First-principles data

SrLaGaSnO6 in Pc, wavelength: 193, thickness: 2000, diameter: 50, bias: 3, gap: HSE06, bands: semilocal by AMSET (on r²SCAN's bands) => electron mobility in the photodiode 73.0 cm² V⁻¹ s⁻¹, μ_p in the photodiode 5.4 cm² V⁻¹ s⁻¹